Computed values

PuNbO4 (C2/c) was studied in r2SCAN, where its energy separation to the next valence band of the same spin equals 0.21 eV.
Within r2SCAN, hexagonal Ca₅Pb₃ (P6₃mc) is found to have a calculated min. direct gap (incl. SOC) of 0.16 eV.
Within r2SCAN, cubic NiSi₂ (Fm3̄m) (+2.25% (110) biaxial strain) is found to have a lowest optical phonon frequency at Γ (imaginary shown as negative) of 281.7 cm^-1.
Within r2SCAN, AlOsO4 (P-421m) is found to have an energy gain of the most stable altermagnetic configuration over the lowest non-altermagnetic one of -3.2 meV per magnetic atom.
tetragonal Sc₄Co₄Ge₇ (I4/mmm) was studied in r2SCAN, where its density of states at the Fermi energy equals 0.51 per eV per atom.
Within r²SCAN with HSE06 band edges, a Zn monovacancy (V_{Zn}) in tetragonal Mg₂ZnN₂ (I4/mmm) (remark: further charges may be stable) is found to have a ZPL position for electron capture by a center of charge +3 of 0.83 eV, a reorganisation energy λ for electron capture by a centre of charge +3 of 0.27 eV, a luminescence peak if a centre of charge +3 captures an electron radiatively of 0.56 eV and a full width at half maximum of the emission band at 300 K for electron capture at charge +3 of 0.28 eV.
SrIrAl6 (P4/mmm) was studied in r2SCAN, where its wavelength of the dip in reflectivity equals 580 nm and its reflectance at the dip equals 45 %.
Within r²SCAN shifted to the HSE06 gap, monoclinic KLaCr₂O₈ (P2₁/c) is found to have a direct optical absorption onset E_onset at 1 μm⁻¹ of 4.17 eV, a calculated excess of the optical onset over the energy gap of 0.07 eV, a direct optical absorption onset E_onset at 10 μm⁻¹ of 4.34 eV, an α_dir(589 nm) of 0.00 per μm and an ideal solar cell efficiency η (thickness L = 0.5 μm, direct absorption) of 0.0 %.